Simulation summary

PtSbAs [P213] was studied in r²SCAN, where its volume equals 20.4 Å^3/atom.